Simulation summary

- Ca₂PdPt₃Al₄ in P4̄m2, #115: r2SCAN abs. cross section per particle volume (small sphere in water, 400–700 nm) 29 μm²/μm³, abs. cross section per particle volume (small sphere in water, 700–1350 nm) 3.9 μm²/μm³
- C₁₀H₂₂Cl₄Cu₂N₂ in P2₁/c, #14: r2SCAN+rVV10 energy above hull (E_hull) 69 meV atom⁻¹, cohesive energy 4.11 eV/atom, crystal density 1.92 g/cm³
- BGGS (BaGa₂GeS₆) in C2/c, #15: r2SCAN+rVV10 shifted to the HSE06 gap photon energy hν at the 1 per micron onset of direct absorption 3.54 eV, computed absorption onset energy minus bandgap 0.37 eV, photon energy hν at the 10 per micron onset of direct absorption 3.98 eV, α at 589 nm (direct transitions only) 0.00 per μm, ideal solar conversion efficiency of a 0.5 micron thick PV cell without phonon-assisted absorption 1.1 %
- CuSeF in P-1, wavelength: 633, thickness: 10: r2SCAN, from the optical spectrum intraband plasma energy ħω_p 2.74 eV
- YScW₂N₆ in C2/c, #15, 600 K: r2SCAN 100 × F_cubic/F_harmonic at classical thermal displacements 19, 100 × τ_4ph⁻¹/τ_total⁻¹ for heat-carrying modes 8, coherence contribution to lattice thermal conductivity in percent 12
- Sc₆Ag₅Zn in Cmmm, #65: r2SCAN volume per atom 19.7 Å³/atom
- TiFeCoGa in F-43m, electrons: r2SCAN + spin-orbit coupling (remark: The undoped crystal's own electrons and holes change the coefficient by 10 μV/K or more up to 10²⁰ per cm³ at 300 K, up to 10²¹ at 600 K and up to 10²¹ at 900 K, and the second set's often at heavier doping and lower temperature too. Those values, of which some even have their sign reversed, hang on the gap, and on giving electrons and holes the same relaxation time. HSE06 gives these bands a gap of 1.01 eV) S at carrier concentration 1e+18 cm⁻³ and T = 300 K 30 μV/K, S at carrier concentration 1e+19 cm⁻³ and T = 300 K -40 μV/K, S at carrier concentration 1e+20 cm⁻³ and T = 300 K -264 μV/K, S at carrier concentration 1e+21 cm⁻³ and T = 300 K -121 μV/K
- ordered RuSn₀.₅Ge₀.₅ in P4/mmm, #123: r2SCAN (remark: metallic, and in good metals electrons carry most of the heat) κe (Wiedemann–Franz, 300 K) 70 W m⁻¹ K⁻¹, K/G 3.88, longitudinal acoustic velocity 5.10 km/s, transverse wave speed cT 2.23 km/s, mean sound speed 2.52 km/s, Debye temperature TD 304 K, minimal lattice thermal conductivity (k_min) 0.87 W m⁻¹ K⁻¹